* RuRh4Ti5 (P4/mmm): PET-OMat-S (machine-learned potential) ΔE_f -0.73 eV atom⁻¹
* MgAg2Au3 (Cmmm): r²SCAN shortest Mg–Au distance 2.86 Å, shortest Ag–Au distance 2.89 Å
* CaMoF6 (R-3): r2SCAN+U shifted to the HSE06 gap zero-frequency electronic refractive index 1.51, clamped-ion dielectric permittivity ε(∞) 2.27, 589 nm refractive index 1.53, long-wavelength birefringence 0.013, optical anisotropy Δn (589 nm) 0.018, direct-transition absorption onset at α = 1 × 10⁴ cm⁻¹ 2.40 eV
* Ag2CdGeTeSe3(001) surface (Cm): r2SCAN+rVV10 surface energy per unit area 0.35 J/m2
* Cs2NaGdP2 (Ibam): r2SCAN+rVV10 effective mass of electrons 0.52 m_e
* Sr3Ga4O9 (P-1): r²SCAN κ_lat along the a axis at room temperature from the phonon Boltzmann equation in r2SCAN 1.88 W/(m K), b-axis lattice thermal conductivity at room temperature from the Boltzmann transport equation with r2SCAN 2.32 W/(m K), κ_L along c at room temperature (r2SCAN-BTE) 2.26 W/(m K), phonon mean free path at which the normalized cumulative κ_L reaches 0.5 (BTE with r2SCAN, T = 300 K) 23.9 nm, isotopically pure average lattice thermal conductivity at room temperature (r2SCAN, BTE) 2.14 W/(m K), four-phonon (4ph) share of scattering among the phonons responsible for heat transport at room temperature from the Peierls–Boltzmann equation in r2SCAN 18.7 %
* Ba3HfZr2O9 (P-3m1): r²SCAN ΔE_f -3.62 eV atom⁻¹
* NiRhIr (Imm2): r²SCAN zz component of the Ni electric-field-gradient tensor in its principal axis system -2.79 ×10²¹ V/m², electric field gradient asymmetry η at the nickel nucleus 0.57, magnitude of the Ni quadrupole coupling constant 10.9 MHz, highest pure quadrupole resonance frequency of nickel 5.76 MHz, zz component of the Rh electric-field-gradient tensor in its principal axis system 2.54 ×10²¹ V/m², electric field gradient asymmetry η at the rhodium nucleus 0.71
* Sn3Ge2SiN8 (R3m): GGA-PBEsol (remark: without LO-TO splitting) highest Γ-point phonon frequency 779 cm^-1
* Ca2TiNbO6 (P21/m): r2SCAN+U Ca root mean square displacement (1D RMSD) at 0 K 0.049 Å, Ti root mean square displacement (1D RMSD) at 0 K 0.038 Å, Nb root mean square displacement (1D RMSD) at 0 K 0.031 Å, O root mean square displacement (1D RMSD) at 0 K 0.057 Å
* SrCa2Sn3Te6(0001) surface (P-3m1): r2SCAN+rVV10 surface energy per unit area 0.41 J/m2
* Pr(HPO3)(H2PO2)·2H2O (P2_12_12_1): r2SCAN+rVV10 electron mass parallel to the a-axis 0.85 m_e, electron effective mass along [010] 2.6 m_e
* Mo4O9F3 (R3), wavelength: 555, thickness: 200: r2SCAN, from the optical spectrum free-carrier plasma frequency ω_p 4.01 eV
* TaNb4Se2S2 (C2/m): r²SCAN maximum ρλ over the transport axes 29.0 ×10⁻¹⁶ Ω m²
* BaTa2S6 (C2/m): r2SCAN+rVV10 B/G 2.41, v_l 3.71 km s⁻¹, transverse elastic wave velocity v_t 1.91 km s⁻¹, average sound speed v_avg 2.14 km s⁻¹, Debye characteristic temperature 214 K, glass limit of κ_lat 0.47 W/(m K)
* Sr2ZnGe3 (Cm): GGA-PBEsol lowest optical phonon frequency at Γ (imaginary shown as negative) 69.79 cm^-1
* Cu2ZnSiTe2S2 (C2), calculated at 600 K: r²SCAN cubic anharmonicity of the forces at classical thermal amplitudes as a percentage of the harmonic term 29, four-phonon percentage of the total scattering rate of heat-carrying phonons 20, tunnelling contribution as a percentage of thermal conductivity 5
* Nb3Si2(110) surface (P4/mbm), terminated by a half layer of Nb2Si2 over Si: r²SCAN work function φ 4.44 eV
* Sc3TcC4 (Immm): r²SCAN ΔE_f -0.57 eV atom⁻¹
* Zr2CoRhBi2 (Pm): HSE computed min. direct gap 1.15 eV, computed band-gap energy (incl. SOC) 0.96 eV, computed minimum vertical band gap in the presence of SOC 1.07 eV
* Lu2AlNbO7 (Cm), +1.6% biaxial strain in the (001) plane: HSE06@PBE computed minimum direct band gap 6.205 eV
* BaPt(BO3)2 (R-3): r²SCAN magnetic moment 0.00 μB/atom
* lead fluoride sulfate (C2/c): r²SCAN (remark: without LO-TO splitting) highest Γ-point phonon frequency 1130 cm^-1
* RbSbBrF3 (P-1): r²SCAN ΔE_f -2.37 eV atom⁻¹